DFT results

Crystal, Symmetry, Theory, Result
NiLi8, I4/mmm, PET-OMat-S (machine-learned potential), volume of the unit cell (Z = 2) 301.8 Å³
cubic YScIrAg, F-43m, r2SCAN, volume of the unit cell 316.5 Å³; number of formula units Z 4
tetragonal BaInO2Cl, P4mm, r²SCAN+rVV10, volume of the unit cell (Z = 1) 104.4 Å³
rhombohedral LiNbO3, R-3c, MACE-MPA-0 (machine-learned potential), "volume of the unit cell (hexagonal axes, 30 atoms) 305.8 Å³"
monoclinic MnReI2Cl4, C2, r²SCAN+U, volume of the unit cell 495.8 Å³; number of formula units Z 2; volume per atom 30.99 Å³
orthorhombic In2AlF5, Cmcm, r²SCAN+rVV10, volume of the unit cell (32 atoms) 580.2 Å³
monoclinic AuZnPd2In2, Cm, PET-MAD-S 1.6 (machine-learned potential), volume of the unit cell (Z = 2) 205.8 Å³; volume per atom 17.15 Å³
LiBiO2, Ibam, r2SCAN, volume of the unit cell (Z = 8) 469.4 Å³
CsCl-type VFe, -, PET-OMat-S (machine-learned potential), volume of the unit cell (Z = 1) 23.83 Å³; volume per atom 11.91 Å³
PbFeO(BO3), Pnma, r²SCAN+U, volume of the unit cell (Z = 4) 355.3 Å³; volume per atom 12.69 Å³
cubic Zr3InC, Pm-3m, PBEsol, volume of the unit cell 92.70 Å³; number of formula units Z 1; volume per atom 18.54 Å³
tetragonal TlLiNiF4, I4mm, PET-OMat-S (machine-learned potential), volume of the unit cell 229.6 Å³; number of formula units Z 2; volume per atom 16.40 Å³